Q: What does r2SCAN with spin–orbit coupling give for (NH4)2Mo4O13 (space group P-1, #2)?
A: The valence-band spin splitting Δv is 0.00 meV, the k-linear spin-splitting coefficient of the valence band is 0.00 eV Å, the spin splitting ΔCB is 0.00 meV and the coefficient α of the linear-in-k spin splitting in the conduction band is 0.00 eV Å.

Q: What does r2SCAN with spin–orbit coupling give for KPH2S2 (space group C2/c, #15)?
A: The valence-band spin splitting Δv is 0.00 meV, the k-linear spin-splitting coefficient of the valence band is 0.00 eV Å, the spin splitting ΔCB is 0.00 meV and the coefficient α of the linear-in-k spin splitting in the conduction band is 0.00 eV Å.

Task: estimate the r2SCAN with spin–orbit coupling result for C14H14FNO2 (space group P-1, #2).
Answer: valence-band spin splitting Δv 0.00 meV, k-linear spin-splitting coefficient of the valence band 0.00 eV Å, spin splitting ΔCB 0.00 meV and coefficient α of the linear-in-k spin splitting in the conduction band 0.00 eV Å

Q: What does r2SCAN with spin–orbit coupling give for Bi3PSe3 (space group P21/m)?
A: The valence-band spin splitting Δv is 0.00 meV, the k-linear spin-splitting coefficient of the valence band is 0.00 eV Å, the spin splitting ΔCB is 0.00 meV and the coefficient α of the linear-in-k spin splitting in the conduction band is 0.00 eV Å.

Q: What does r2SCAN with spin–orbit coupling give for Sr4Al6O12S (space group I-43m, #217)?
A: The valence-band spin splitting Δv is 0.00 meV and the spin splitting ΔCB is 0.00 meV.

Q: What does r2SCAN with spin–orbit coupling give for Ca2CeZrN4 (space group P2/m, #10)?
A: The valence-band spin splitting Δv is 0.00 meV, the k-linear spin-splitting coefficient of the valence band is 0.00 eV Å, the spin splitting ΔCB is 0.00 meV and the coefficient α of the linear-in-k spin splitting in the conduction band is 0.00 eV Å.

Task: estimate the r2SCAN with spin–orbit coupling result for BiScO3 (space group Pnma).
Answer: valence-band spin splitting Δv 0.00 meV, k-linear spin-splitting coefficient of the valence band 0.00 eV Å, spin splitting ΔCB 0.00 meV and coefficient α of the linear-in-k spin splitting in the conduction band 0.00 eV Å

Q: What does r2SCAN with spin–orbit coupling give for C9H16N2O4S (space group P21, #4)?
A: The valence-band spin splitting Δv is 7 meV and the spin splitting ΔCB is 0.00 meV.

Q: What does r2SCAN with spin–orbit coupling give for KZnRhF6 (space group Imma, #74)?
A: The valence-band spin splitting Δv is 0.00 meV, the k-linear spin-splitting coefficient of the valence band is 0.00 eV Å, the spin splitting ΔCB is 0.00 meV and the coefficient α of the linear-in-k spin splitting in the conduction band is 0.00 eV Å.

Q: What does r2SCAN with spin–orbit coupling give for SrHPO3·H2O (space group P21/c, #14)?
A: The valence-band spin splitting Δv is 0.00 meV, the k-linear spin-splitting coefficient of the valence band is 0.00 eV Å, the spin splitting ΔCB is 0.00 meV and the coefficient α of the linear-in-k spin splitting in the conduction band is 0.00 eV Å.

Q: What does r2SCAN with spin–orbit coupling give for Sr2OBrCl (space group C2/m, #12)?
A: The valence-band spin splitting Δv is 0.00 meV, the k-linear spin-splitting coefficient of the valence band is 0.00 eV Å, the spin splitting ΔCB is 0.00 meV and the coefficient α of the linear-in-k spin splitting in the conduction band is 0.00 eV Å.

Q: What does r2SCAN with spin–orbit coupling give for C16H12F4N2 (space group P21/c, #14)?
A: The valence-band spin splitting Δv is 0.00 meV, the k-linear spin-splitting coefficient of the valence band is 0.00 eV Å, the spin splitting ΔCB is 0.00 meV and the coefficient α of the linear-in-k spin splitting in the conduction band is 0.00 eV Å.